{"formula": "trigonal Au₂Cd₂In", "sg": "P3̄m1", "case": "treated as non-magnetic", "xc": "r2SCAN", "density [g/cm³]": 11.35, "cohesive energy [eV/atom]": 2.52, "states at Fermi level [per eV per atom]": 0.238}
{"formula": "tetragonal SFMO", "sg": "I4/m", "xc": "PBE", "largest atomic moment [μB]": 3.53, "magnetisation [T]": 0.37, "size of the spin polarisation at Fermi level [%]": 100, "lead of parallel spins over the best other order [meV per magnetic atom]": 75, "experimental value": "saturation magnetisation = 0.251 T (tetragonal double perovskite, room-temperature value implied)"}
{"formula": "CdZnO2", "sg": "P3m1", "xc": "PBE", "remark": "doubtful: the gap is so narrow that the bands may be crossed or inverted", "calculated smallest direct gap [eV]": 0.039}
{"formula": "triclinic Pr₂NiGaO₆", "sg": "P1̄", "xc": "r2SCAN", "formation energy [eV/atom]": -2.66}
{"formula": "hexagonal ReC₂", "sg": "P6₃/mmc", "xc": "PET-OMat-S (machine-learned potential)", "remark": "without LO-TO splitting", "highest zone-center phonon [cm-1]": 710}
{"formula": "3C-gallium phosphide", "xc": "LAK", "hole mass (harmonic mean over directions) [m_e]": 0.249, "experimental value": "hole mass = 0.5 m_e (zincblende, 300 K)"}
{"formula": "layered hexagonal MgMoN₂", "xc": "PBE", "density [g/cm³]": 6.28, "energy above competing phases [meV/atom]": -203, "cohesive energy [eV/atom]": 5.47}
{"formula": "trigonal titanium disulfide (TiS₂)", "sg": "P3̄m1", "case": "2D slab, thickness of 5 layers", "xc": "LDA", "cleavage energy [J/m2]": 0.43}
{"formula": "B3 beryllium telluride", "case": "(001) biaxial strain, ε = +1.6%", "xc": "PET-MAD-S 1.6 (machine-learned potential)", "volume [Å³/atom]": 23.1}
{"formula": "tetragonal Ta₄ReP₅", "sg": "I4/m", "xc": "r2SCAN", "density [g/cm³]": 11.05, "energy above competing phases [meV/atom]": 602, "cohesive energy [eV/atom]": 5.93, "states at Fermi level [per eV per atom]": 0.45}
{"formula": "AlB2-type scandium diboride", "xc": "LDA", "lowest optical phonon at the zone centre (negative if imaginary) [cm⁻¹]": 435.7}
{"formula": "YCr4Al8", "sg": "I4/mmm", "xc": "r2SCAN", "largest atomic moment [μB]": 2.89, "magnetisation [T]": 0.00, "size of the spin polarisation at Fermi level [%]": 0.0, "lead of parallel spins over the best other order [meV per magnetic atom]": -408}
{"formula": "tetragonal VFe₂", "sg": "I4/mmm", "case": "double counting: fixed, kelvin: 600", "xc": "PBEsol+DMFT at 600 K with a fixed double counting, paramagnetic", "paramagnet's gap by DMFT [eV]": 0.0, "mass enhancement by DMFT": 3.4, "electronic heat capacity coefficient γ by DMFT, per formula unit [mJ/(mol K²)]": 107.5, "paramagnet's largest lasting local moment along one axis by DMFT [μB]": 1.4, "largest instantaneous local moment along one axis by DMFT [μB]": 2.14}
{"formula": "rhombohedral zinc silicon nitride (ZnSiN₂)", "sg": "R3m", "case": "(0001) biaxial strain, ε = -4.5%", "xc": "PBEsol on HSE06 bands with spin–orbit coupling", "remark": "doubtful", "electron mobility at 300 K (mean over directions) [cm²/(V s)]": 287.8, "electron mobility at 300 K (in the strained plane, on average) [cm²/(V s)]": 302.4, "electron mobility at 300 K (normal to the strained plane) [cm²/(V s)]": 258.7, "hole mobility at 300 K (mean over directions) [cm²/(V s)]": 39.70, "hole mobility at 300 K (in the strained plane, on average) [cm²/(V s)]": 55.63, "hole mobility at 300 K (normal to the strained plane) [cm²/(V s)]": 7.845}
{"formula": "Na2HgO2", "sg": "I4/mmm", "xc": "DD-r²SCANH with spin-orbit coupling", "calculated band gap [eV]": 4.10}
{"formula": "GdSI", "sg": "Pmmn", "xc": "r²SCAN+rVV10", "largest atomic moment [μB]": 6.97, "magnetisation [T]": 0.00, "lead of parallel spins over the best other order [meV per magnetic atom]": -3}